HSE06 hybrid DFT predicts that interstitial Ba in BaB2Se4 (Cccm) (remark: further charges may be stable) has an ε(+/2+) − E_v of 1.70 eV and an E_c − ε(+/2+) of 0.84 eV.
HSE06 hybrid DFT gives a zinc-site vacancy in cubic ordered Mg0.25Zn0.75S (P-43m) (remark: further charges may be stable) an ε(3+/4+) − E_v of 0.01 eV, an E_c − ε(3+/4+) of 3.56 eV, an ε(2+/3+) − E_v of 0.25 eV, an E_c − ε(2+/3+) of 3.32 eV, an ε(0/2+) − E_v of 0.62 eV and an E_c − ε(0/2+) of 2.95 eV.